Calculated properties

[r2SCAN+U shifted to the HSE06 gap] SrBi4Fe5O15 (space group P1): refractive index at 589 nm in a direction 37° from the b axis = 2.04, refractive index at 589 nm for light polarized at 17° to a = 2.13, refractive index at 589 nm at 7° to the c axis = 2.34